Simulation summary

Within r2SCAN + SOC, electrons in ZrS2 in P63mc (remark: The undoped crystal's own electrons and holes change the coefficient by 10 μV/K or more up to 10¹⁸ per cm³ at 900 K, and the second set's often at heavier doping and lower temperature too. Those values hang on the gap, and on giving electrons and holes the same relaxation time. r2SCAN usually makes a gap too narrow. HSE06 gives these bands a gap of 1.77 eV) is found to have a thermopower at 300 K for a doping level of 1e+18 cm⁻³ of -674 μV/K, a thermopower at 300 K for a doping level of 1e+19 cm⁻³ of -476 μV/K, a thermopower at 300 K for a doping level of 1e+20 cm⁻³ of -281 μV/K and a thermopower at 300 K for a doping level of 1e+21 cm⁻³ of -102 μV/K.